Simulation summary

r2SCAN gives CrPd3 (I4/mmm) a reflectance at a wavelength of 450 nm of 54 %, a reflectance at a wavelength of 550 nm of 58 %, a reflectance at a wavelength of 633 nm of 65 % and a reflectance at a wavelength of 650 nm of 66 %. r2SCAN gives Ca2Rh5Ga2Ge (P4/mbm) a reflectance at a wavelength of 450 nm of 44 %, a reflectance at a wavelength of 550 nm of 51 %, a reflectance at a wavelength of 633 nm of 52 % and a reflectance at a wavelength of 650 nm of 52 %. r2SCAN gives NiPt2Ge3 (C2/m) a reflectance at a wavelength of 450 nm of 54 %, a reflectance at a wavelength of 550 nm of 57 %, a reflectance at a wavelength of 633 nm of 57 % and a reflectance at a wavelength of 650 nm of 58 %. r2SCAN gives Y2RhB6 (Pbam) a reflectance at a wavelength of 450 nm of 44 %, a reflectance at a wavelength of 550 nm of 44 %, a reflectance at a wavelength of 633 nm of 44 % and a reflectance at a wavelength of 650 nm of 44 %. r2SCAN predicts that Rh7Sn3 (C2/m) has a reflectance at a wavelength of 450 nm of 61 %, a reflectance at a wavelength of 550 nm of 64 %, a reflectance at a wavelength of 633 nm of 64 % and a reflectance at a wavelength of 650 nm of 64 %. r2SCAN gives MgAu7 (Fm-3m) a reflectance at a wavelength of 450 nm of 46 %, a reflectance at a wavelength of 550 nm of 61 %, a reflectance at a wavelength of 633 nm of 87 % and a reflectance at a wavelength of 650 nm of 88 %. r2SCAN gives TaNbB2 (Amm2) a reflectance at a wavelength of 450 nm of 43 %, a reflectance at a wavelength of 550 nm of 53 %, a reflectance at a wavelength of 633 nm of 56 % and a reflectance at a wavelength of 650 nm of 56 %. r2SCAN gives LaIr3Ge2 (P6/mmm) a reflectance at a wavelength of 450 nm of 42 %, a reflectance at a wavelength of 550 nm of 58 %, a reflectance at a wavelength of 633 nm of 65 % and a reflectance at a wavelength of 650 nm of 67 %. r2SCAN predicts that Sc2AuSe (Cmcm) has a reflectance at a wavelength of 450 nm of 28 %, a reflectance at a wavelength of 550 nm of 37 %, a reflectance at a wavelength of 633 nm of 46 % and a reflectance at a wavelength of 650 nm of 46 %. r2SCAN predicts that BaSr3Au4 (Im-3m) has a reflectance at a wavelength of 450 nm of 16 %, a reflectance at a wavelength of 550 nm of 48 %, a reflectance at a wavelength of 633 nm of 49 % and a reflectance at a wavelength of 650 nm of 50 %. r2SCAN predicts that ScPdB4 (Pbam) has a reflectance at a wavelength of 450 nm of 42 %, a reflectance at a wavelength of 550 nm of 41 %, a reflectance at a wavelength of 633 nm of 43 % and a reflectance at a wavelength of 650 nm of 43 %. r2SCAN predicts that ScZn2Ga (P4/mmm) has a reflectance at a wavelength of 450 nm of 60 %, a reflectance at a wavelength of 550 nm of 55 %, a reflectance at a wavelength of 633 nm of 52 % and a reflectance at a wavelength of 650 nm of 51 %.